Computed values

r2SCAN meta-GGA run on NiSbF (Pmn21, No. 31) (remark: metallic, and in good metals electrons carry most of the heat) finished: bulk modulus divided by modulus of rigidity = 2.27, longitudinal acoustic velocity = 3.76 km s⁻¹, v_t = 1.98 km s⁻¹, average sound velocity = 2.22 km s⁻¹, characteristic Debye temperature Θ = 257 K, κ_ph,min = 0.65 W/m-K
r2SCAN+U run on Co2IO6 (P2/m, No. 10) finished: E_above_hull = 25 meV/atom, volumetric mass density = 5.49 g/cm^3, energy of formation including the spin-orbit interaction = -0.796 eV per atom